InAl2As2Sb [I-4m2] was studied in GGA-PBEsol, where its isotropic aggregate VS equals 2.611 km s⁻¹ and its θD from the mean sound velocity equals 289.8 K.